{"formula": "tetradymite-type Bi2Se2Te", "case": "+1.2% uniaxial strain along [0001]", "xc": "DFT-LDA", "electron effective mass [m_e]": 0.13}
{"formula": "CaGeAs2O8", "sg": "C2/m", "xc": "mTASK", "electron effective mass [m_e]": 0.55}
{"formula": "RbK2Sn2Cl7", "sg": "Imm2", "xc": "r2SCAN+rVV10", "electron effective mass [m_e]": 0.62}
{"formula": "Sc4P2Se3", "sg": "C2/m", "xc": "r²SCAN", "remark": "doubtful", "electron effective mass [m_e]": 0.45}
{"formula": "AlCl3·6H2O", "sg": "R-3c", "xc": "r2SCAN+rVV10", "electron effective mass [m_e]": 0.45}
{"formula": "CrWO4", "sg": "P21/c", "xc": "r2SCAN+U", "electron effective mass [m_e]": 0.73}
{"formula": "BaCaTiSe4", "sg": "P4/nbm", "xc": "GGA-PBEsol", "electron effective mass [m_e]": 1.29}
{"formula": "C14H12N4", "sg": "P-1", "xc": "r2SCAN+rVV10", "electron effective mass [m_e]": 4.90}
{"formula": "K4Nb2S11", "sg": "Pca21", "xc": "r2SCAN+rVV10", "electron effective mass [m_e]": 2.50}
{"formula": "Rh2TeSCl2", "sg": "Cm", "xc": "r2SCAN+rVV10", "electron effective mass [m_e]": 0.64}
{"formula": "Ni(NO3)2", "sg": "R-3", "xc": "r2SCAN+U", "electron effective mass [m_e]": 26.00}
{"formula": "BiGaGeO5", "sg": "C2/c", "xc": "r²SCAN", "electron effective mass [m_e]": 0.94}
{"formula": "CaTlInPbCl6", "sg": "R3", "xc": "TASK", "remark": "doubtful", "electron effective mass [m_e]": 1.98}
{"formula": "RbPbYCl6", "sg": "P-31c", "xc": "r2SCAN+rVV10", "electron effective mass [m_e]": 3.20}
{"formula": "BaLuAgSe2S", "sg": "Cmcm", "xc": "r2SCAN+rVV10", "electron effective mass [m_e]": 0.57}
{"formula": "Pb2GeSeTe2", "sg": "Imm2", "xc": "GGA-PBEsol", "electron effective mass [m_e]": 0.12}